1. Ga$_2$Pd$_2$Sr (space group I4/mmm): r2SCAN cell volume V 201.5 Å³, number of atoms in the cell 10
2. HTc$_3$ (space group P6$_3$/mmc): PBEsol volume of the unit cell 87.76 Å³, number of atoms in the cell 8
3. CuIrNi$_6$ (space group P4/nmm): r2SCAN unit cell volume 178.9 Å³, number of formula units Z 2, volume per atom 11.18 Å³
4. GeO$_4$Zr (space group P$\bar{4}$m2): MACE-MPA-0 (machine-learned potential) unit cell volume (6 atoms) 66.26 Å³
5. Ag$_4$AlCa$_2$Zn$_3$ (space group P$\bar{4}$m2): r2SCAN unit cell volume (10 atoms) 202.5 Å³
6. Ni$_3$PdSi$_2$Ti$_2$ (space group Pmm2): PBE unit cell volume 103.1 Å³, number of formula units Z 1
7. Zn2MnWS6 (space group P1): r²SCAN+rVV10 volume of the conventional unit cell 1492 Å³, number of formula units Z 8
8. N$_2$PSnTi$_4$ (space group P$\bar{6}$m2): r²SCAN+SOC volume of the conventional unit cell (Z = 1) 106.0 Å³, volume per atom 13.25 Å³
9. Ag$_2$S$_3$ (space group R$\bar{3}$m): r²SCAN+D4 volume of the conventional unit cell (hexagonal axes, Z = 3) 264.4 Å³, volume per atom 17.63 Å³
10. MnO$_3$Ti (space group Cmcm): r²SCAN+U cell volume V 306.0 Å³, number of formula units Z 4, volume per atom 15.30 Å³
11. Cl$_6$CsMoV (space group P3m1): r²SCAN+U cell volume V (Z = 1) 285.2 Å³
12. Mg4SSe2Te (space group Fmm2): HSE06 unit-cell volume 861.5 Å³, number of formula units Z 4, volume per atom 26.92 Å³
13. AlB$_3$N$_2$P$_2$ (space group Amm2): PBEsol cell volume V 162.7 Å³, number of atoms in the cell 16, volume per atom 10.17 Å³
14. Cd$_3$Mg$_2$Se$_3$Te$_2$ (space group R3m): r2SCAN volume of the conventional unit cell (hexagonal axes) 912.4 Å³, number of formula units Z 3
15. AgAlLi$_2$ (space group Fm$\bar{3}$m): RPBE unit cell volume 258.5 Å³, number of formula units Z 4
16. GeO$_4$Si (space group P1): r²SCAN+D3(BJ)-ATM volume of the conventional unit cell 210.7 Å³, number of atoms in the cell 12